Na₃AsS₃ (P2₁3, no. 198) by r2SCAN meta-GGA => formation enthalpy -1.02 eV per atom
Mg2ZnGa5 (Pbam) by r2SCAN meta-GGA => formation enthalpy -0.04 eV per atom
AlTiPt₆ intermetallic (P4/mmm, no. 123) by GGA-PBEsol => formation enthalpy -0.83 eV per atom
skutterudite RhAs₃ by r2SCAN meta-GGA => formation enthalpy -0.49 eV per atom
SnNiGe₂As₄ (I4̄2m, no. 121) by HSE06+D3 => formation enthalpy -0.03 eV per atom
MoCuNi₂ intermetallic (I4/mmm, no. 139) by rev-vdW-DF2 => formation enthalpy 0.07 eV per atom
Ta3Zr2CN4 (P3m1) by rVV10 => formation enthalpy -1.01 eV per atom
cubic VSrO₃ by r²SCAN+rVV10 => formation enthalpy -3.11 eV per atom
BaPt₂Al₃ intermetallic (Cmcm, no. 63) by r2SCAN meta-GGA => formation enthalpy -0.97 eV per atom
In₈N₇Sb (P4̄m2, no. 115) by r²SCAN+SOC => formation enthalpy 0.07 eV per atom
ordered Nb₃In₀.₅Al₀.₅ (Pm3̄, no. 200) by r2SCAN meta-GGA => formation enthalpy -0.14 eV per atom
BiSbV₂O₈ (I4̄, no. 82) by GGA-PBEsol => formation enthalpy -1.96 eV per atom
chloromenite (Cu₉O₁₄Se₄Cl₆) by r2SCAN meta-GGA => formation enthalpy -0.78 eV per atom
BaH2 (Pnma) by PET-MAD (a learned potential that was trained on r²SCAN), at its own relaxed structure and not DFT's => formation enthalpy -0.66 eV per atom; vs observed: formation enthalpy -171.2 kJ/mol, or -0.5915 eV/atom (298 K)
Mo₃Ga₄Mn₂BeMgO₁₆ (P3m1, no. 156) by HSE06 hybrid DFT => formation enthalpy -2.10 eV per atom
Sc₂AsO (R3̄m, no. 166) by r2SCAN meta-GGA => formation enthalpy -2.13 eV per atom
Cu₃Ga₂Al intermetallic (P4/mmm, no. 123) by HSE06 hybrid DFT => formation enthalpy -0.07 eV per atom
Ti₂Rh₂In₃ intermetallic (R3̄m, no. 166) by r2SCAN meta-GGA => formation enthalpy -0.51 eV per atom
Sn₆Zn₅MoMg₄As₁₆ (P4̄, no. 81) by r²SCAN+rVV10 => formation enthalpy -0.24 eV per atom
barium actinium iron oxide Ba₂Ac₂Fe₄O₁₁ (Cmmm, no. 65) by r²SCAN+U => formation enthalpy -2.63 eV per atom
AuAlS2 (R-3m) by r2SCAN meta-GGA => formation enthalpy -0.86 eV per atom
SrNi₂GaAl intermetallic (I4̄m2, no. 119) by RPA@r²SCAN => formation enthalpy -0.33 eV per atom
Mn₃Ir intermetallic (Pm3̄m, no. 221) by GGA-PBEsol => formation enthalpy -0.09 eV per atom
cobalt manganese tungsten oxide CoMnWO₆ (P3̄1c, no. 163) by r²SCAN+U => formation enthalpy -1.86 eV per atom
BaSbS₂F (Pnma, no. 62) by HSE06+D3 => formation enthalpy -1.93 eV per atom
ordered Ru₅Si₀.₅Ge₀.₅ (C2/m, no. 12) by OFR2 (remark: doubtful: it includes the strain energy of another functional's geometry) => formation enthalpy 0.06 eV per atom
gallium titanium oxide Ga₄Ti₇O₁₆ (R3̄m, no. 166) by r2SCAN meta-GGA => formation enthalpy -2.72 eV per atom
YRhSn intermetallic (Pnma, no. 62) by r2SCAN meta-GGA => formation enthalpy -0.93 eV per atom
radium cerium osmium oxide Ra₂CeOsO₆ (Fm3̄m, no. 225) by r²SCAN+U => formation enthalpy -2.71 eV per atom
Sr₂PtAu₃Zn₄ intermetallic (P4̄m2, no. 115) by r2SCAN meta-GGA => formation enthalpy -0.59 eV per atom
sodium radium palladium oxide NaRa₃PdO₆ (R3̄c, no. 167) by r2SCAN meta-GGA => formation enthalpy -1.93 eV per atom
CuInTe2 (I-42d) by BEEF-vdW => formation enthalpy -0.27 eV per atom; vs observed: formation enthalpy -107.1 kJ/mol